DFT results

Compound	Space group	Functional	Remark	Result
ZrVSi2	No. 47	DFT (PBE)	-	unit cell volume (Z = 1) 62.29 Å³
MgMnTe2	No. 115	DFT (PBEsol)	not the ground state	volume of the conventional unit cell (4 atoms) 127.3 Å³; volume per atom 31.83 Å³
TlCaHfF7	No. 63	r2SCAN0	-	conventional cell volume 645.6 Å³; number of formula units Z 4
CuGaSn	No. 216	SevenNet-l3i5 (machine-learned potential)	-	unit cell volume 238.3 Å³; number of formula units Z 4
HfMn2	No. 194	MACE-MPA-0 (machine-learned potential)	-	unit cell volume (12 atoms) 170.4 Å³
Sc4Ru5Ga	P4/mmm	r2SCAN meta-GGA	-	conventional cell volume 157.4 Å³; number of formula units Z 1
SrTiNiAs2	F222	r2SCAN meta-GGA	-	volume of the conventional unit cell 1231 Å³; number of formula units Z 12
potassium ferrite	No. 71	r2SCAN+U	-	unit cell volume 265.6 Å³; number of atoms in the cell 16
CaMo5O8	No. 14	HSE06 hybrid DFT	-	unit cell volume 635.0 Å³; number of formula units Z 4
Li3TaNb2Co3Al3	No. 9	DFT (PBEsol)	-	cell volume V 636.9 Å³; number of formula units Z 4; volume per atom 13.27 Å³
Rb2PBr5	No. 107	PET-OMat-S (machine-learned potential)	-	volume of the conventional unit cell 610.6 Å³; number of atoms in the cell 16
nickel monoboride	No. 11	PET-OMat-S (machine-learned potential)	-	volume of the unit cell 32.10 Å³; number of atoms in the cell 4
Pd4AuZn5	No. 123	PET-OMat-S (machine-learned potential)	-	cell volume (Z = 1) 148.3 Å³; volume per atom 14.83 Å³
SrTh2H6	No. 164	r2SCAN meta-GGA	-	cell volume 259.6 Å³; number of atoms in the cell 18
LiMg5B12	No. 191	r2SCAN meta-GGA	-	unit cell volume (Z = 1) 170.1 Å³
MgAl2TiO6	No. 33	r2SCAN meta-GGA	-	unit cell volume (Z = 4) 389.6 Å³
RbCoGe2O6	No. 162	r2SCAN+rVV10	-	cell volume (20 atoms) 236.0 Å³
PbMgSSe	C2/m	SevenNet-0 (machine-learned potential)	-	volume of the unit cell 381.2 Å³; number of atoms in the cell 16
Sc6RhTe2	P-62m	SevenNet-l3i5 (machine-learned potential)	-	cell volume (Z = 1) 199.9 Å³
Co2P	Fm-3m	DFT (PBE)	-	unit cell volume 138.2 Å³; number of formula units Z 4
HfSi3O8	No. 156	MACE-MPA-0+D3(BJ) (machine-learned potential)	-	cell volume (12 atoms) 238.8 Å³; volume per atom 19.90 Å³
Li4CrSe2Br3	No. 164	r2SCAN+rVV10	-	volume of the unit cell 382.0 Å³; number of atoms in the cell 20; volume per atom 19.10 Å³
Ge2ZrTiO6	No. 123	DFT (PBEsol)	-	conventional cell volume 125.8 Å³; number of atoms in the cell 10
Ta2Ge	No. 139	r2SCAN meta-GGA	-	volume of the unit cell 101.9 Å³; number of formula units Z 2